RbLaSiO₄ (P2₁2₁2₁), temperature: 300, mass of: Rb, mass: 204.4 by Boltzmann equation in PET-MAD, on a structure that the potential relaxed and DFT didn't, with Rb's mass set to 204.4 → coherence fraction κC/κL at room temperature (MLIP, BTE, one element's mass changed) 12.55 %, four-phonon scattering fraction for heat-carrying phonons at room temperature (BTE, MLIP, one element's mass changed) 5.2 %, phonon mean free path at 50% cumulative lattice thermal conductivity at room temperature (BTE, machine-learning potential, one element's mass changed) 20.3 nm, lattice thermal conductivity along the a axis at room temperature from the Boltzmann transport equation using a machine learning interatomic potential, with the mass of one element altered 2.38 W/(m K), κph,b (300 K, BTE with an ML potential, modified mass for one atomic species) 1.93 W/(m K), lattice thermal conductivity along the c axis at room temperature (BTE, machine-learning potential) with the atomic mass of one element changed 1.65 W/(m K)